Calculated properties

## In3Al2P5 (I-4m2)
DFT (PBEsol) results
bulk modulus B: 75 GPa